DFT results

When KF5 (I41/amd) is calculated with PBEsol, the hole mass (harmonic mean over directions) is 0.760 m_e. We ran HSE06+D3 on C5FeO5 (C2/c) (remark: doubtful) and found that its hole mass (harmonic mean over directions) is 6.818 m_e. When Ga5PAs2Sb2 (I-4m2) is calculated with M11-L, the hole mass (harmonic mean over directions) is 0.114 m_e. When Ga3BP4 (R3m) is calculated with WC, the hole mass (harmonic mean over directions) is 0.233 m_e. When AgCuAl2S4 (I-42m) is calculated with PBEsol, the hole mass (harmonic mean over directions) is 0.535 m_e, the shear modulus (Hill average) is 27.07 GPa, the Young's modulus (Hill average) is 73.32 GPa, the elastic constant C11 is 107.6 GPa, the elastic constant C12 is 75.85 GPa and the elastic constant C13 is 70.98 GPa. When NaBaAs (P-62m) is calculated with PBEsol, the hole mass (harmonic mean over directions) is 0.243 m_e, the shear modulus (Hill average) is 22.39 GPa, the Young's modulus (Hill average) is 54.86 GPa, the elastic constant C11 is 56.59 GPa and the elastic constant C12 is 18.27 GPa. When K3VS2Se2 (Cmm2) is calculated with r2SCAN (remark: doubtful), the hole mass (harmonic mean over directions) is 7.571 m_e. When SrTl2Se2O8 (R-3m) is calculated with r2SCAN (remark: doubtful), the hole mass (harmonic mean over directions) is 2.386 m_e.